[hybrid DFT (HSE06)] ScTiSbO6 in P-31c, Mg on Sc's site: transition level above valence band (0/-1) = 0.72 eV, transition level below conduction band (0/-1) = 3.72 eV
[r²SCAN+U] Zn₂FeIrO₆ in P2₁/c: energy of formation = -1.4 eV per atom
[r²SCAN+rVV10] K₂NaCaI₅ in Cmc2₁: energy above hull = 31 meV/atom, cohesive energy = 3.06 eV/atom, density = 3.56 g/cm³, formation energy with spin-orbit coupling = -1.655 eV/atom
[r²SCAN+rVV10] Cr₂Ta₂C₃ in C2/m, under biaxial strain of +1% in the (010) plane: theoretical band gap = 0.0 eV
[r²SCAN+U] triclinic NiV₂O₆, at T = 600 K: lattice thermal conductivity = 3.2 W/(m K), isotopically pure lattice thermal conductivity = 3.2 W/(m K), lattice thermal conductivity in 100 nm grains = 2.8 W/(m K), lattice thermal diffusivity = 0.93 mm²/s, isochoric heat capacity = 3.45 MJ/(m³ K), heat capacity weighted anharmonic linewidth percent of frequency = 3.7
[r²SCAN with spin–orbit coupling] SrPdPt₂O₆ in Cmmm, holes in the valence band (remark: The undoped crystal's own electrons and holes change the coefficient by 10 μV/K or more up to 10¹⁸ per cm³ at 300 K, up to 10²⁰ at 600 K and up to 10²⁰ at 900 K, and the second set's often at heavier doping and lower temperature too. Those values hang on the gap, and on giving electrons and holes the same relaxation time. r2SCAN usually makes a gap too narrow. HSE06 gives these bands a gap of 1.67 eV): Seebeck coefficient at 900 K (doping 1e+18 per cm³) = 17 μV/K, Seebeck coefficient at 900 K (doping 1e+19 per cm³) = 40 μV/K, Seebeck coefficient at 900 K (doping 1e+20 per cm³) = 213 μV/K, Seebeck coefficient at 900 K (doping 1e+21 per cm³) = 211 μV/K
[r²SCAN shifted to the HSE06 gap with spin–orbit coupling] Cs₂CaMgBi₂ in P-4m2: refractive index at 589 nm (across c) = 3.61, refractive index at 589 nm (along c) = 3.54
[r²SCAN+rVV10 with HSE06 band edges] GeSeS in P21/c, F on S's site: transition level above valence band (+1/0) = 1.38 eV, transition level below conduction band (+1/0) = 1.23 eV, transition level above valence band (0/-1) = 1.69 eV, transition level below conduction band (0/-1) = 0.93 eV
[DFT (r2SCAN)] Y3Fe2Ga9 in Immm: electrons per atom (filled shells, Y 4d) = 2.2, band centre from the Fermi level (filled shells, Y 4d) = -2.62 eV, electrons per atom (filled shells, Fe 3d) = 6.8, band centre from the Fermi level (filled shells, Fe 3d) = -2.25 eV, electrons per atom (filled shells, Ga 4s) = 1.0, band centre from the Fermi level (filled shells, Ga 4s) = -7.20 eV
[r²SCAN+rVV10] Na₂MnSnS₄ in C2: electron density of states mass = 0.50 m_e, effective density of conduction states at 300 K = 9e+18 per cm³, distance to the next conduction band of its spin = 0.42 eV, hole mass = 5.7 m_e, hole density of states mass = 8.0 m_e, effective density of valence states at 300 K = 5.7e+20 per cm³
[DFT (r2SCAN)] ScZrPtGa in Amm2: unscreened plasma energy of free electrons = 3.39 eV, least unscreened plasma energy over polarisations = 2.48 eV, lowest plasmon = 14.25 eV, plasmonic quality −ε1/ε2 at 633 nm = 0.04, sunlight absorbed by an opaque piece = 43 %, daylight through a 10 nm film = 25 %
[DFT (r2SCAN)] BaGe in Cmcm, (001) surface, ending in half a plane of BaGe over BaGe: tensile surface stress averaged over directions = 0.6 N/m
[r²SCAN+rVV10] Al(111)/N-terminated Ti₃AlN(001) (remark: this method failed its lab check): work of separation = 2.39 J/m², work of adhesion (at most twice the metal's surface energy) = 2.06 J/m², contact angle = 0 degrees
[r²SCAN+rVV10] Y₄SnBiSe₂ in P2/m: field gradient Vzz (Sn) = -0.76 ×10²¹ V/m², field gradient's asymmetry (Sn) = 0.88, field gradient Vzz (Bi) = 5.44 ×10²¹ V/m², field gradient's asymmetry (Bi) = 0.12, quadrupole coupling size (Bi) = 55.5 MHz, highest NQR line (Bi) = 9.25 MHz
[r²SCAN with spin–orbit coupling] K6Pd3Br4Cl8 in Amm2: valence spin splitting = 0.00 meV, conduction spin splitting = 0.00 meV
[DFT (r2SCAN)] cubic Y₂O₃, complex formed by a missing oxygen atom and a calcium substitutional on yttrium: binding energy (positive if they attract) (Ca_Y(-1) + v_O(+2) → Ca_Y–v_O(+1)) = 0.95 eV, binding energy (positive if they attract) (Ca_Y(-1) + v_O(+1) → Ca_Y–v_O(0)) = 0.52 eV, binding energy (positive if they attract) (Ca_Y(-1) + v_O(0) → Ca_Y–v_O(-1)) = 0.09 eV
[DFT (r2SCAN)] V₆FeCo in I4/mmm: resistivity times mean free path along worst axis = 20.8 ×10⁻¹⁶ Ω m²
[DFT (r2SCAN)] Ca₂Pd₂Sb in C2/c: mean Bader charge (Ca) = 1.38 e, mean Bader charge (Pd) = -1.01 e, mean Bader charge (Sb) = -0.74 e
[r²SCAN+U] LaBi₃Mn₈O₂₀ in Pm: bulk over shear modulus = 2.05, longitudinal sound speed = 6.05 km/s, transverse sound speed = 3.29 km/s, mean sound speed = 3.67 km/s, Debye temperature = 481 K, minimum lattice thermal conductivity = 1.4 W/(m K)
[DFT (r2SCAN)] keatite (SiO₂) in P4₃2₁2: energy above hull = 11 meV/atom, cohesive energy = 6.46 eV/atom, density = 2.44 g/cm³ [lab value: SiO2 (hexagonal quartz-like): density = 2.65 g/cm³; SiO2 (phase not stated): cohesive energy = 6.25 eV per atom (from heats of formation and atomization)]
[PBEsol with spin–orbit coupling] Zr₅CuBi₃ in P6₃/mcm: electron phonon coupling lambda = 0.30, three lowest branches share of lambda = 14 %, superconducting temperature = 0.00 K, superconducting temperature anisotropic = 0.00 K, Sommerfeld coefficient with phonon enhancement = 14 mJ/(K² mol of formula units), states of both spins at Fermi level = 0.49 per eV per atom
[DFT (r2SCAN)] Sr₃Mg₂Zn₄ in C2/m: elastic constant (C44) = 16.0 GPa, elastic constant (C55) = 11.1 GPa, elastic constant (C66) = 23.4 GPa, elastic constant (C15) = -1.8 GPa, elastic constant (C25) = -0.9 GPa, elastic constant (C35) = -2.2 GPa
[r²SCAN+rVV10] MnPS₃ in C2/m: volume = 20 Å³ per atom
[DFT (r2SCAN)] Na2Au3Sn5 in Cmc21: volume = 24 Å³ per atom
[DFT (r2SCAN)] MgHf₃Ru₄ in P4/mmm, 99Ru Mössbauer spectrum: mean isomer shift against Ru metal = -0.17 mm/s
[DFT-PBEsol] CuZn7 in R-3m: density of states within about 0.2 eV of the Fermi level = 0.303 states/eV per atom
[r²SCAN+rVV10 with HSE06 band edges] CuCl(110) (F-43m)/CuAlS₂(110) (I-42d) (remark: this method missed its lab check): valence offset (film less substrate) = 0.01 eV, conduction offset (film less substrate) = -0.76 eV
[sX-LDA] La2LuScO6 in P3m1, (11-20) surface, 7.4 Å film: surface ionization energy = 5.2 eV
[DFT (r2SCAN)] (310) Nb₄BeSi surface in P4/mcc: surface energy = 2.8 J/m²
[r²SCAN+rVV10] Sn₆TeSe₅ in C2/m: bulk modulus = 53 GPa
[DFT (r2SCAN)] SrLu₂O₄ in Pnma: field gradient Vzz (Sr) = -2.99 ×10²¹ V/m², field gradient's asymmetry (Sr) = 0.18, quadrupole coupling size (Sr) = 22.1 MHz, highest NQR line (Sr) = 3.67 MHz
[r²SCAN+rVV10] ScPt₃(111) (Pm-3m) deposited on MgCu₂(111) (Fd-3m): work of separation = 3.71 J/m², shortest distance across = 2.57 Å, contact potential = 0.40 eV